Calculated properties

C5H5CoN5O3 in P-1; DFT-HSE06; calculated smallest valence-to-conduction band separation at the same k-point 2.69 eV